Simulation summary

Calculations on a dilute Si solute in hexagonal MoP with r2SCAN meta-GGA (remark: it replaces P; with a chemical potential of -1.42 eV for the replaced atom) yield a solution energy relative to the elemental solute of -0.61 eV.
Calculations on a dilute S solute in epsilon-Ag3Sn in Pmmn with r2SCAN meta-GGA (remark: it replaces Sn; with a chemical potential of 0.0 eV for the replaced atom) yield a solution energy relative to the elemental solute of 0.28 eV.
Calculations on a dilute Ti solute in FeCoSi in Pnma, #62 with r2SCAN meta-GGA (remark: it replaces Fe; with a chemical potential of -0.18 eV for the replaced atom) yield a solution energy relative to the elemental solute of -0.86 eV.
With r2SCAN meta-GGA, we obtain for a dilute Hf solute in CoRu$_{7}$ in P$\bar{6}$m2, #187 (remark: it replaces Ru; with a chemical potential of 0.0 eV for the replaced atom) a solution energy relative to the elemental solute of -0.97 eV.